Computed values

SrPd2Si (No. 59) by r2SCAN -> N(EF) 0.36 per eV per atom